DFT results

r²SCAN predicts that CaP2Ru2 in I4/mmm, No. 139 has a cell volume (Z = 2) of 161.6 Å³.
EAM (force field) predicts that Ag6CoNi in Cmmm, No. 65 has a cell volume (Z = 2) of 256.6 Å³ and a volume per atom of 16.04 Å³.
GGA-PBEsol predicts that sulvanite Cu3NbSe4 in P-43m has a cell volume (8 atoms) of 175.3 Å³.
HSE gives In2B2PAs3 in Cm a cell volume (Z = 2) of 311.9 Å³.
PET-MAD-S 1.6 (machine-learned potential) gives Al2Ga2NbZr in Imm2, No. 44 a cell volume (Z = 2) of 193.8 Å³.
rev-vdW-DF2 predicts that RhS16W7 in Amm2, No. 38 has a cell volume of 869.3 Å³ and a number of atoms in the cell of 48.
r²SCAN gives Ge4Pt4Sr in P42/nmc, No. 137 a cell volume of 340.9 Å³, a number of formula units Z of 2 and a volume per atom of 18.94 Å³.
HSE predicts that Ca3Li4P4 in Immm, No. 71 has a cell volume of 389.8 Å³ and a number of formula units Z of 2.
HSE predicts that Mo2N3Ta in Amm2, No. 38 has a cell volume of 121.6 Å³, a number of atoms in the cell of 12 and a volume per atom of 10.13 Å³.
LDA gives GeI2Y2 in C2/m, No. 12 a cell volume of 303.1 Å³ and a number of formula units Z of 2.
r²SCAN predicts that GaIr2Y2 in Immm, No. 71 has a cell volume of 201.1 Å³ and a number of atoms in the cell of 10.
r²SCAN gives Ba2O6SbYb in Fm-3m, No. 225 a cell volume (Z = 4) of 588.4 Å³ and a volume per atom of 14.71 Å³.
r²SCAN predicts that GeNi in P63/mmc, No. 194 has a cell volume (4 atoms) of 54.97 Å³ and a volume per atom of 13.74 Å³.
r2SCAN+D3(BJ) predicts that Lu2NSn in R-3m, No. 166 has a cell volume (hexagonal axes, Z = 3) of 224.5 Å³ and a volume per atom of 18.70 Å³.
MACE-MPA-0 (machine-learned potential) predicts that Pb3Se2Te2Zn in Cmmm, No. 65 has a cell volume (16 atoms) of 486.2 Å³ and a volume per atom of 30.39 Å³.
GFN1-xTB (tight binding) gives C6HfTi5 in P-3m1, No. 164 a cell volume of 121.7 Å³ and a number of formula units Z of 1.